Computed values

[AMSET without the carriers' screening of phonons (r2SCAN's bands fitted to HSE06's, with spin-orbit coupling)] BaCu2SnSe4 in Ama2: POP share of the total electron scattering rate at 900 K (pure crystal) = 91 %, best-to-worst-axis S²σ ratio at 900 K from AMSET, at the electron concentration that maximizes the best-axis S²σ = 4.0, (S²σ)_max along the best-performing axis (n-type, T = 900 K, AMSET) = 8.8 μW/(cm K²), electron conductivity σ_n at 900 K (10¹⁹ electrons/cm³, AMSET) = 23 S/cm, electron mobility at n = 10¹⁹ cm⁻³ and 900 K (AMSET) = 14 cm²/Vs